At the HSE06 level, Mg2Zn5S5Te2 [R3m, rhombohedral] shows a conventional cell volume (hexagonal axes) of 976.1 Å³ and a number of formula units Z of 3. At the PET-OMat-S (machine-learned potential) level, Hf3NbC4 [R-3m, rhombohedral] shows a conventional cell volume (hexagonal axes) of 293.2 Å³, a number of atoms in the cell of 24 and a volume per atom of 12.22 Å³. According to r²SCAN, AgPSe [Pnma, orthorhombic] has a conventional cell volume of 273.5 Å³, a number of atoms in the cell of 12 and a volume per atom of 22.79 Å³. At the r²SCAN level, PtSe [Pm-3m] shows a conventional cell volume of 1195 Å³, a number of formula units Z of 30 and a volume per atom of 19.91 Å³. At the r²SCAN level, Sn3SiGe3C3 [Cm, monoclinic] shows a conventional cell volume of 352.1 Å³ and a number of formula units Z of 2. According to PBEsol, Al2TeO6 [P-31m] has a conventional cell volume of 84.12 Å³, a number of atoms in the cell of 9 and a volume per atom of 9.347 Å³. According to r2SCAN+rVV10, MoVTe4 [P-6m2] has a conventional cell volume (6 atoms) of 155.4 Å³. At the PBEsol level, Na2LiSb [P63mc] shows a conventional cell volume of 206.8 Å³ and a number of formula units Z of 2.